First-principles data

When tetragonal Nb3S2 in I4/mmm, no. 139 is calculated with fully quasi-harmonic phonons in HSE06+D3 (with r2SCAN's k-mesh correction), the directionally averaged coefficient of linear thermal expansion at 300 K from HSE06 within the full quasiharmonic approximation is 9.1 ×10⁻⁶ K⁻¹.